{"formula": "Sr2Pt4AuAs3 (strontium platinum gold arsenide)", "sg": "P-4m2", "xc": "r²SCAN", "CIELAB lightness L*": 77, "a*": -5, "b* value": 6, "chroma (C*ab)": 8}
{"formula": "Sr2Pd4SnSi3", "sg": "P-4m2", "xc": "r²SCAN", "CIELAB lightness L*": 85, "a*": -4, "b* value": 13, "chroma (C*ab)": 13}
{"formula": "Hf-Ir-Cu compound HfIr2Cu", "sg": "P4/mmm", "xc": "r²SCAN", "CIELAB lightness L*": 79, "a*": 1, "b* value": 0.00, "chroma (C*ab)": 1}
{"formula": "Ca-Au-Ga compound Ca2Au7Ga2", "sg": "C2/m", "xc": "r²SCAN", "CIELAB lightness L*": 85, "a*": -1, "b* value": 10, "chroma (C*ab)": 10}
{"formula": "Y-Pd-Ga compound YPd2Ga", "sg": "P6_3/mmc", "xc": "r²SCAN", "CIELAB lightness L*": 75, "a*": 14, "b* value": 15, "chroma (C*ab)": 21}
{"formula": "Ca-Ag-Ga compound Ca2AgGa2", "sg": "C2/m", "xc": "r²SCAN", "CIELAB lightness L*": 80, "a*": 0.00, "b* value": 3, "chroma (C*ab)": 3}
{"formula": "ZrRuSi (zirconium ruthenium silicide)", "sg": "Pnma", "xc": "r²SCAN", "CIELAB lightness L*": 76, "a*": 0.00, "b* value": 2, "chroma (C*ab)": 2}
{"formula": "TiNbC2 (titanium niobium carbide)", "sg": "R-3m", "xc": "r²SCAN", "CIELAB lightness L*": 66, "a*": 1, "b* value": -10, "chroma (C*ab)": 10}
{"formula": "Ca2HfZrAs4 (calcium hafnium zirconium arsenide)", "sg": "P2/m", "xc": "r²SCAN", "CIELAB lightness L*": 71, "a*": 2, "b* value": 18, "chroma (C*ab)": 18}
{"formula": "Au4GaSb", "sg": "P-1", "xc": "r²SCAN", "CIELAB lightness L*": 90, "a*": 0.00, "b* value": 2, "chroma (C*ab)": 2}
{"formula": "Ca-Ti-Rh compound CaTi2Rh2", "sg": "I4/mmm", "xc": "r²SCAN", "CIELAB lightness L*": 72, "a*": 5, "b* value": 0.00, "chroma (C*ab)": 5}
{"formula": "Y2CoAgC", "sg": "P4/mmm", "xc": "r²SCAN", "CIELAB lightness L*": 72, "a*": 0.00, "b* value": -4, "chroma (C*ab)": 4}
{"formula": "Cu2GeSiTe4", "sg": "Fmm2", "xc": "r2SCAN+rVV10", "CIELAB lightness L*": 68, "a*": -1, "b* value": -4, "chroma (C*ab)": 4}
{"formula": "Sr-Cu-Au compound Sr2Cu5Au12", "sg": "R-3m", "xc": "r²SCAN", "CIELAB lightness L*": 82, "a*": 4, "b* value": 12, "chroma (C*ab)": 13}
{"formula": "Mg2Rh3Sn", "sg": "P-3m1", "xc": "r²SCAN", "CIELAB lightness L*": 78, "a*": 0.00, "b* value": 1, "chroma (C*ab)": 1}
{"formula": "Hf-Rh-Pt-Au compound HfRhPtAu", "sg": "I-4m2", "xc": "r²SCAN", "CIELAB lightness L*": 75, "a*": 3, "b* value": -6, "chroma (C*ab)": 7}
{"formula": "La4ScGa5", "sg": "P4/mmm", "xc": "r²SCAN", "CIELAB lightness L*": 83, "a*": -1, "b* value": 1, "chroma (C*ab)": 2}
{"formula": "Co-Mo-Ga compound Co2MoGa", "sg": "P4/mmm", "xc": "r²SCAN", "CIELAB lightness L*": 77, "a*": 2, "b* value": -4, "chroma (C*ab)": 5}
{"formula": "Pd6Sn2As (palladium tin arsenide)", "sg": "P-62m", "xc": "r²SCAN", "CIELAB lightness L*": 82, "a*": -2, "b* value": 7, "chroma (C*ab)": 8}
{"formula": "UFe2P2", "sg": "I4/mmm", "xc": "r²SCAN", "CIELAB lightness L*": 76, "a*": 0.00, "b* value": 8, "chroma (C*ab)": 8}
{"formula": "Zr-Ni-Pt compound ZrNiPt", "sg": "Cmcm", "xc": "r²SCAN", "CIELAB lightness L*": 81, "a*": 0.00, "b* value": 5, "chroma (C*ab)": 5}
{"formula": "Zr-Rh-Sn compound Zr3Rh4Sn", "sg": "Pm", "xc": "r²SCAN", "CIELAB lightness L*": 77, "a*": -3, "b* value": 1, "chroma (C*ab)": 3}
{"formula": "Hf3N (hafnium nitride)", "sg": "R-3c", "xc": "r²SCAN", "CIELAB lightness L*": 75, "a*": -1, "b* value": 1, "chroma (C*ab)": 1}
{"formula": "Zr-Mo-Ga compound ZrMoGa", "sg": "Imma", "xc": "r²SCAN", "CIELAB lightness L*": 80, "a*": 2, "b* value": 1, "chroma (C*ab)": 2}
{"formula": "Sc-Ru-In compound Sc2RuIn", "sg": "P4/mmm", "xc": "r²SCAN", "CIELAB lightness L*": 76, "a*": 1, "b* value": 3, "chroma (C*ab)": 3}
{"formula": "Lu4Ni13C4 (lutetium nickel carbide)", "sg": "Cmmm", "xc": "r²SCAN", "CIELAB lightness L*": 77, "a*": 1, "b* value": 4, "chroma (C*ab)": 4}
{"formula": "Sr6Sb2ON", "sg": "Fm-3m", "xc": "r2SCAN+rVV10", "CIELAB lightness L*": 52, "a*": -5, "b* value": -14, "chroma (C*ab)": 15}
{"formula": "ZrMnAu4", "sg": "P4/mmm", "xc": "r²SCAN", "CIELAB lightness L*": 74, "a*": 0.00, "b* value": 0.00, "chroma (C*ab)": 1}
{"formula": "Y-Ni-Zn compound Y3Ni7Zn2", "sg": "R-3m", "xc": "r²SCAN", "CIELAB lightness L*": 82, "a*": 1, "b* value": 6, "chroma (C*ab)": 6}
{"formula": "Ni2As (nickel arsenide)", "sg": "Cmc2_1", "xc": "r²SCAN", "CIELAB lightness L*": 80, "a*": -3, "b* value": 9, "chroma (C*ab)": 9}
{"formula": "Pd2GeSb", "sg": "Pmc2_1", "xc": "r²SCAN", "CIELAB lightness L*": 80, "a*": 1, "b* value": 1, "chroma (C*ab)": 2}
{"formula": "La-In-Ga compound La2In8Ga", "sg": "P4/mmm", "xc": "r²SCAN", "CIELAB lightness L*": 88, "a*": -1, "b* value": 6, "chroma (C*ab)": 6}